Calculated properties

## MnRh3S6 (P21, #4)
r2SCAN+rVV10 results
volume of the unit cell (Z = 2): 319.0 Å³
volume per atom: 15.95 Å³

## TiRhNiAl (F-43m)
MACE-MPA-0 (machine-learned potential) results
volume of the unit cell (Z = 4): 218.9 Å³

## Bi2RuTiO6 (R-3m, #166)
r2SCAN results
volume of the unit cell (hexagonal axes, 30 atoms): 385.0 Å³
volume per atom: 12.83 Å³

## MgCdTe2 (Pmc21)
MACE-MPA-0+D3(BJ) (machine-learned potential) results
volume of the unit cell: 274.1 Å³
number of atoms in the cell: 8

## ScZn2SbO6 (R3, #146)
r2SCAN results
volume of the unit cell (hexagonal axes, Z = 3): 334.1 Å³
volume per atom: 11.14 Å³

## BaRu2BP (I4mm)
OFR2 results
volume of the unit cell (10 atoms): 184.5 Å³
volume per atom: 18.45 Å³

## PtP2 (C2/c, #15)
PBEsol results
volume of the unit cell: 197.7 Å³
number of formula units Z: 4
volume per atom: 16.48 Å³

## SrMg2Zn2 (C2/m, #12)
HSE06 results
volume of the unit cell: 258.4 Å³
number of formula units Z: 2

## Ir3Ag (P4/mmm)
PBE results
volume of the unit cell (4 atoms): 60.93 Å³
volume per atom: 15.23 Å³

## SrCo2GeO6 (Cmcm, #63)
r2SCAN+U results
volume of the unit cell: 486.0 Å³
number of atoms in the cell: 40
volume per atom: 12.15 Å³

## C16H22Br6F2P2Sn (P-1)
rVV10 results
volume of the unit cell: 650.4 Å³
number of formula units Z: 1

## Sr2HfNbSe6 (P4/mmm, #123)
revTPSS results
volume of the unit cell (10 atoms): 269.3 Å³